First-principles data

Na3Ru3Mo5O24 in P1
functional: r2SCAN+U
conventional cell volume (Z = 1): 431.2 Å³

LuNiAu12 in Fm-3c
functional: DFT-PBE
conventional cell volume: 2178 Å³
number of formula units Z: 8

ScNi4Au in F-43m
functional: MACE-MPA-0 (machine-learned potential)
conventional cell volume: 319.7 Å³
number of atoms in the cell: 24
volume per atom: 13.32 Å³

Y4TeSe3 in P63/mmc
functional: DFT (r2SCAN)
conventional cell volume: 403.0 Å³
number of atoms in the cell: 16
volume per atom: 25.19 Å³